First-principles data

Compound & Symmetry & System & Theory & Directionally averaged tensile surface stress [N/m] \\
\hline
(110) Nowotny–Juza lithium zinc nitride surface & - & terminated by LiZnN over LiZnN & r2SCAN & 1.2 \\
(101) ScGeSe surface & P4/nmm, tetragonal & terminated by Se over Ge & r2SCAN & -0.6 \\
(10$\bar{1}$0) PbRh surface & P6/mmm, hexagonal & terminated by half a layer of PbRh over Pb & r2SCAN & 1.3 \\
(010) ScSr$_{2}$GeSe$_{5}$ surface & Cmc2$_{1}$, orthorhombic & terminated by half a layer of Se over Se & r2SCAN+rVV10 & 0.5 \\
LaCoO$_{3}$ (lanthanum cobaltite) & Pnma, orthorhombic & (121) facet, terminated by 4 O over O & r2SCAN & 1.0 \\
Ag$_{4}$SiO$_{4}$ (silver orthosilicate) & P4$_{2}$/n, tetragonal & (111) facet, terminated by O over Ag & r2SCAN & 0.8 \\
(11$\bar{1}$) SnCsSe$_{3}$ surface & P$\bar{1}$, triclinic & terminated by Se over Se and SnSe & r2SCAN+rVV10 & 0.3 \\
(101) Al$_{2}$Ru$_{2}$LaB surface & P4/mmm, tetragonal & terminated by half a layer of RuB over Al & r2SCAN & 0.7 \\
ScTa4B6 & Cmmm & (021) surface, ending in half a plane of Sc over Ta & r2SCAN & 3.8 \\
Zr2Fe3Ge & P63/mmc & (10-10) surface, ending in half a plane of Ge over 2 Fe & r2SCAN & 1.0 \\
(001) Cu$_{3}$Ti$_{2}$ surface & I4/mmm, tetragonal & terminated by Cu over Ti & r2SCAN & 2.9 \\
Sn4Te5 & P-3m1 & (01-11) surface, ending in Te over Sn, Sn, Te, Te and Te & r2SCAN+rVV10 & 0.0 \\
(100) In$_{4}$Sr surface & C2/m, monoclinic & terminated by SrIn over In & r2SCAN & 0.4 \\
SrBe13 & Fm-3c & (100) surface, ending in half a plane of Sr over 2 Be & r2SCAN & 1.8 \\
(112)-oriented In4AgPd3Ba2 surface & #115 & PdIn-terminated, with Ba2PdAgIn2 beneath & r2SCAN & 0.5 \\
(010) VTi$_{2}$O$_{4}$ surface & Fdd2, orthorhombic & terminated by 2 O over Ti$_{2}$V & r2SCAN+U & 0.9 \\
Pt3Al & I4/mcm & (001) surface, ending in half a plane of Pt over PtAl & r2SCAN & 1.3 \\
(10$\bar{1}$1) Mg$_{17}$Ba$_{2}$ surface & R$\bar{3}$m, rhombohedral & terminated by half a layer of Mg over BaMg$_{2}$ & r2SCAN & 0.2 \\
FeC6H2O4N2·2H2O & P-1 & (010) surface, ending in H over O, H and O & r2SCAN+rVV10 & 0.0 \\
(011) TiUBaO$_{6}$ surface & P2$_{1}$/c, monoclinic & terminated by Ba over O, O and TiO & r2SCAN & 0.4 \\
TiMoN2 & Pmmn & (001) surface, ending in Mo over 2 N & r2SCAN & 3.5 \\
(130) Tm$_{3}$Li$_{2}$Ge$_{3}$ surface & Cmcm, orthorhombic & terminated by 2 Li over Tm$_{2}$Ge$_{2}$ & r2SCAN & 0.4 \\
breithauptite (nickel antimonide) & - & (0001) facet, terminated by half a layer of Sb over Ni & r2SCAN & 1.5 \\
(001) RhTaP surface & Pnma, orthorhombic & terminated by Rh over P & r2SCAN & 4.0 \\